formula  space group  theory  electronic dielectric constant
scheelite-type sodium periodate  I4_1/a, No. 88  DFT (PBE)  3.08